DFT results

Q: What does r²SCAN give for TiAs2O7 (titanium pyroarsenate) (space group No. 14)?
A: The dimensionless Fröhlich coupling strength for electrons is 5.34, the Eb (electron polaron) is 460 meV and the mean longitudinal optical phonon energy is 79 meV.

Q: What does TASK give for Mg2ZrTiN4 (space group No. 10) (remark: doubtful)?
A: The me* is 0.45 mₑ.